First-principles data

r2SCAN predicts that (Ra,Ca)Ox-inserted amorphous SiO2/HfO2 (inserted cations: 75% Ra, 25% Ca) (remark: a learned potential made the glass) has a Vth shift of -1.31 V, a thickness added by the inserted layer of 3.30 Å and a ΔE per cation vs. crystalline oxide of -1.09 eV.